First-principles data

Compound; Space group; Functional; Result
GaIrS3 (gallium iridium sulfide); P21/m, no. 11; r2SCAN+rVV10; "shortest Ga–S distance 2.22 Å; shortest Ir–S distance 2.35 Å"
Tl2Ra2Cu2HgO8; I4mm; r2SCAN+U; "shortest Cu–O distance 1.96 Å; shortest Tl–O distance 1.98 Å; shortest Hg–O distance 2.07 Å; shortest Ra–O distance 2.67 Å"
C6H16Br2GeP2; C2/c, no. 15; r2SCAN+rVV10; "shortest C–H distance 1.09 Å; shortest C–P distance 1.80 Å; shortest Ge–P distance 2.46 Å; shortest Ge–Br distance 2.75 Å"
NaTl2MgBr5 (sodium thallium magnesium bromide); Cmc21, no. 36; r2SCAN+rVV10; "shortest Mg–Br distance 2.68 Å; shortest Na–Br distance 2.72 Å; shortest Tl–Br distance 3.19 Å"